Simulation summary

## Ba2PdO3 (Immm)
PET-OMat-S (machine-learned potential) results
conventional cell volume (12 atoms): 217.5 Å³

## Ag3ZnIn (No. 11)
r2SCAN results
conventional cell volume: 176.2 Å³
number of formula units Z: 2

## SrMgBr2 (R-3m)
r2SCAN results
conventional cell volume (hexagonal axes, Z = 3): 586.0 Å³

## Ta2VO6 (No. 136)
PBEsol results
remark: not the ground state
conventional cell volume: 203.5 Å³
number of atoms in the cell: 18

## V4PtZn (No. 123)
PBEsol results
conventional cell volume: 81.18 Å³
number of atoms in the cell: 6

## NiSi2 (I4/mmm)
PBE results
conventional cell volume: 77.12 Å³
number of atoms in the cell: 6
volume per atom: 12.85 Å³

## NaAgP6O16 (No. 1)
r²SCAN+rVV10 results
conventional cell volume (24 atoms): 299.8 Å³

## double perovskite Sr2AlNbO6
PET-OMAD-S (machine-learned potential) results
conventional cell volume: 468.7 Å³
number of formula units Z: 4

## AgInS2 (No. 25)
PET-OMAD-S (machine-learned potential) results
conventional cell volume (4 atoms): 95.40 Å³
volume per atom: 23.85 Å³

## RhNiMgIn (No. 47)
r2SCAN results
conventional cell volume: 60.05 Å³
number of atoms in the cell: 4

## Sc3Sn (Pm-3m)
PBE results
conventional cell volume (4 atoms): 92.24 Å³
volume per atom: 23.06 Å³

## Ni3Zn (I4/mmm)
r2SCAN results
conventional cell volume: 88.64 Å³
number of atoms in the cell: 8
volume per atom: 11.08 Å³